Computed values

formula & space group & theory & result \\
\hline
orthorhombic GaCsP & No. 71 & r2SCAN meta-GGA & volume of the conventional unit cell 450.1 Å³; number of atoms in the cell 12; volume per atom 37.51 Å³ \\
Sc2In & P63/mmc & RPBE & volume of the conventional unit cell 143.2 Å³; number of atoms in the cell 6 \\
cubic Sn$_{2}$Pd & No. 225 & HSE06 hybrid DFT & volume of the conventional unit cell 270.2 Å³; number of formula units Z 4; volume per atom 22.51 Å³ \\
tetragonal TlOsSc$_{2}$ & No. 123 & r2SCAN meta-GGA & volume of the conventional unit cell 78.96 Å³; number of formula units Z 1 \\
Rb2CoPdF6 & P4/mmm & r²SCAN+U & volume of the conventional unit cell 149.7 Å³; number of atoms in the cell 10; volume per atom 14.97 Å³ \\
Ga6N5As & P31m & DFT (PBEsol) & volume of the conventional unit cell 154.0 Å³; number of formula units Z 1; volume per atom 12.84 Å³ \\
orthorhombic BiMn$_{2}$O$_{6}$As & No. 62 & r²SCAN+U & volume of the conventional unit cell 559.2 Å³; number of formula units Z 4; volume per atom 13.98 Å³ \\
Sr2HfZrF12 & C222 & DFT (PBEsol) & volume of the conventional unit cell 434.2 Å³; number of atoms in the cell 32 \\
hexagonal Au$_{2}$Ge$_{3}$ & No. 194 & MS-PBEl & volume of the conventional unit cell (10 atoms) 198.3 Å³ \\
trigonal ordered GaP$_{0.5}$Sb$_{0.5}$ & No. 156 & PET-OMat-S (machine-learned potential) & volume of the conventional unit cell (4 atoms) 101.5 Å³ \\
tetragonal Ni$_{8}$AuRhV$_{2}$ & No. 115 & MACE-MPA-0 (machine-learned potential) & volume of the conventional unit cell (Z = 1) 146.3 Å³ \\
hexagonal Zn$_{4}$AgIrSi$_{2}$ & No. 187 & DFT (PBEsol) & volume of the conventional unit cell (Z = 1) 121.0 Å³; volume per atom 15.12 Å³ \\
K4NiSb2S8 & P-1 & HSE06 hybrid DFT & volume of the conventional unit cell (Z = 1) 447.7 Å³ \\
triclinic Ge$_{2}$SSe & No. 1 & DFT-LDA & volume of the conventional unit cell 327.7 Å³; number of formula units Z 4 \\
monoclinic BiKSTe & No. 11 & PET-OMAD-S+D3(BJ) (machine-learned potential) & volume of the conventional unit cell (8 atoms) 234.0 Å³; volume per atom 29.25 Å³ \\
Y4AlO6(AsO4) & Cc & r2SCAN meta-GGA & volume of the conventional unit cell (Z = 4) 897.3 Å³ \\